| compound | space group | theory | formation energy [eV per atom] |
|---|---|---|---|
| CdAlF<sub>5</sub> | Immm, #71 | TM | -3.03 |
| V<sub>2</sub>CAs | P6<sub>3</sub>/mmc, #194 | r2SCAN | -0.62 |
| ordered Hf<sub>0.5</sub>Zr<sub>0.5</sub>Nb | Cmm2, #35 | r2SCAN | 0.10 |
| ordered AlTlS<sub>0.5</sub>Se<sub>1.5</sub> | P3m1, #156 | MACE-MPA-0 (machine-learned potential) | -0.70 |
| Tc<sub>3</sub>P | I-42m, #121 | r2SCAN | -0.38 |
| ordered In<sub>0.5</sub>AlGa<sub>0.5</sub>O<sub>3</sub> | Cm, #8 | r2SCAN | -2.57 |
| Y<sub>2</sub>InO | R-3m, #166 | LAK | -1.74 |
| K<sub>2</sub>NaMnO<sub>4</sub> | Fddd, #70 | r2SCAN+U | -1.82 |
| NaTaN<sub>2</sub> | R-3m, #166 | r2SCAN | -1.12 |
| YBi<sub>2</sub>InO<sub>6</sub> | P2<sub>1</sub>/c, #14 | r2SCAN | -2.03 |
| Sc<sub>2</sub>NiGeSi | C2/m, #12 | r2SCAN | -0.90 |
| YRuAl5 | P4/mmm | r2SCAN | -0.56 |